Crystal  Symmetry  Theory  Band gap of the r2SCAN run from which G0W0 starts [eV]
Mg2GeSiN4  Pc  derived from DFT (r2SCAN)  4.10
RbKAgO(NO3)  P4  derived from DFT (r2SCAN)  1.04
(NH4)2Rb3Al4TaF22  P1  derived from DFT (r2SCAN)  3.05
InAl2N3  Cmc2_1  derived from DFT (r2SCAN)  2.02